AgAl2P5 in I-42m was studied in HSE06+D3, where its net moment per formula unit equals 0.00 μB. CaHNaO4Si in P21, No. 4 was studied in r²SCANh, where its net moment per formula unit equals 0.00 μB.